Simulation summary

Crystal  Space group  observed  Method  Result
GeAsSe(001) (Pnna) grown on ZnGa₂S₄(100) (I4̄)  -  -  r2SCAN+rVV10  work of separation W_sep 0.19 J m-2; minimum atom–atom distance between film and substrate 3.30 Å; interfacial dipole 0.09 eV
La2BiNiO6  P21/c  -  r2SCAN+U  rms displacement of La along the a axis at 298 K 0.082 Å; RMS atomic displacement (La, b axis, 298 K) 0.078 Å; 298 K rms displacement ⟨u_c²⟩^(1/2) of lanthanum atoms 0.084 Å; rms displacement of Bi along the a axis at 298 K 0.070 Å; RMS atomic displacement (Bi, b axis, 298 K) 0.070 Å; 298 K rms displacement ⟨u_c²⟩^(1/2) of bismuth atoms 0.073 Å
Cs₄PbO₃ (cesium lead oxide)  P2₁  -  r2SCAN+rVV10 shifted to the HSE06 gap  direct absorption onset at α = 1 μm⁻¹ 2.91 eV; theoretical absorption threshold measured from the band-gap energy 0.04 eV; direct absorption onset at α = 10 μm⁻¹ 3.46 eV; direct absorption coefficient at 589 nm 0.00 per μm; η_max of an ideal 0.5 μm thick solar cell (direct transitions only) 5.6 %
Al₂O₃(100) (β-gallia structure)/Ni(001) interface  -  Ni on Al2O3: Schottky barrier for electrons = 3.5 eV (approximate, MOCVD film on GaN, reverse bias -1 V, thermal I-V activation energy)  r2SCAN+rVV10 with HSE06 band edges  n-type Schottky barrier 2.44 eV